Simulation summary

PET-MAD-S 1.6 (machine-learned potential) run on Ca3MgC6 [Pm, No. 6] finished: conventional cell volume = 157.6 Å³, number of formula units Z = 1, volume per atom = 15.76 Å³
DFT-r2SCAN run on Li2SnN2 [P-3m1, No. 164] finished: unit-cell volume = 49.95 Å³, number of atoms in the cell = 5
DFT-PBEsol run on CuN3 [I41/a] finished: cell volume = 406.1 Å³, number of formula units Z = 8
DFT-HSE06 run on LiInSi2O6 clinopyroxene finished: unit cell volume (Z = 4) = 452.9 Å³
r²SCAN+rVV10 run on Sc3SbTe2 [Immm, No. 71] finished: conventional cell volume (Z = 2) = 302.3 Å³
PET-OMat-S (machine-learned potential) run on In3Al2N5 [I-4m2] finished: cell volume V = 273.7 Å³, number of formula units Z = 2
DFT-HSE06 run on MgCdMn2Te4 [R3m, No. 160] (remark: not the ground state) finished: unit cell volume (hexagonal axes) = 810.0 Å³, number of atoms in the cell = 24, volume per atom = 33.75 Å³
DFT (LDA) run on Cu2In4SbAsTe4 [C222, No. 21] finished: volume of the conventional unit cell (Z = 2) = 712.9 Å³, volume per atom = 29.70 Å³
DFT-r2SCAN run on BaRh2S6 [P-31m, No. 162] finished: unit cell volume (9 atoms) = 188.9 Å³
DFT-r2SCAN run on Ac2ScInO6 [P21/c, No. 14] finished: unit cell volume = 286.2 Å³, number of atoms in the cell = 20
HSE12s run on YZrSb [I4/mmm, No. 139] finished: unit-cell volume = 303.2 Å³, number of atoms in the cell = 12
rev-vdW-DF2 run on NbMo3Se8 [P-6m2, No. 187] finished: unit-cell volume = 249.9 Å³, number of formula units Z = 1
DFT-r2SCAN run on Ge(CO3)2 [Pa-3, No. 205] finished: unit-cell volume = 372.2 Å³, number of atoms in the cell = 36
WC run on B2AsSb [R3m, No. 160] finished: conventional cell volume (hexagonal axes) = 193.3 Å³, number of atoms in the cell = 12
DFT-PBEsol run on CuAlSeTe [Cc, No. 9] finished: unit cell volume (Z = 4) = 382.6 Å³
DFT-r2SCAN run on ZnGeSbP [I212121] finished: conventional cell volume (Z = 4) = 382.9 Å³
vdW-DF-cx run on SrAsH [R3m] finished: unit cell volume (hexagonal axes, Z = 3) = 196.4 Å³
DFT-PBEsol run on Ag2TeO4 [Fddd, No. 70] finished: cell volume V = 862.8 Å³, number of atoms in the cell = 56, volume per atom = 15.41 Å³
DFT-PBEsol run on LaScPd2InGa [P21/m] finished: unit cell volume = 246.4 Å³, number of atoms in the cell = 12
DFT-r2SCAN run on YScO3 [R-3c, No. 167] finished: volume of the conventional unit cell (hexagonal axes) = 375.8 Å³, number of atoms in the cell = 30
DFT-r2SCAN run on Sc3Au2In [P4/mmm, No. 123] finished: conventional cell volume = 122.8 Å³, number of formula units Z = 1
DFT-r2SCAN run on Pt4Ge [I4/m, No. 87] finished: cell volume V (10 atoms) = 155.2 Å³
DFT-HSE06 run on Ba3SrO4 [Pm-3m, No. 221] finished: cell volume V = 161.9 Å³, number of formula units Z = 1
BLYP run on NaIn2Cl3 [Immm, No. 71] (remark: doubtful: it relaxed to a cell whose proportions differ from the given one's by over 8%) finished: conventional cell volume = 388.6 Å³, number of formula units Z = 2